DFT results

According to r2SCAN, Rh$_4$Sc$_4$Y$_5$ (I4/m) has a cell volume (26 atoms) of 593.8 Å³.
At the r2SCAN level, Nb$_2$ZrZnO$_8$ (P2) shows a cell volume of 139.8 Å³, a number of atoms in the cell of 12 and a volume per atom of 11.65 Å³.
At the r2SCAN level, TiZr$_2$Ge$_2$ (P4/mbm) shows a cell volume of 184.5 Å³ and a number of atoms in the cell of 10.
According to LDA, Pb$_2$IrCoNb$_2$ (P$\bar{4}$m2) has a cell volume (6 atoms) of 113.6 Å³.
According to PBEsol, AlTi$_3$Co$_4$ (Im$\bar{3}$m) has a cell volume of 197.4 Å³ and a number of formula units Z of 2.
According to LDA, BiInNa$_2$Br$_6$ (R3) has a cell volume (hexagonal axes, Z = 3) of 905.4 Å³ and a volume per atom of 30.18 Å³.
According to SevenNet-0 (machine-learned potential), Al$_2$CuRu (P4/mmm) has a cell volume (4 atoms) of 53.64 Å³.
According to r2SCAN+U, TiFeSiO$_5$ (C2/c) has a cell volume (Z = 4) of 364.8 Å³.
At the r2SCAN level, Ba$_3$Sb$_2$O$_6$ (P$\bar{1}$) shows a cell volume of 671.9 Å³ and a number of atoms in the cell of 33.
At the PBEsol level, rutile vanadium dioxide (P4$_2$/mnm) shows a cell volume (Z = 2) of 57.66 Å³.
At the PBE level, strontium pyrotantalate (Fd$\bar{3}$m) shows a cell volume (88 atoms) of 1238 Å³.
According to PET-OMat-S (machine-learned potential), Ga$_4$N$_2$PSb (Amm2) has a cell volume of 284.6 Å³ and a number of formula units Z of 2.